First-principles data

Task: estimate the r2SCAN result for SnAl2O5 (space group Cmcm, No. 63).
Answer: static dielectric constant 15.7

Task: estimate the r2SCAN result for Li3Sc3SnGe2 (space group P-62m).
Answer: D(E_F) 0.12 per eV per atom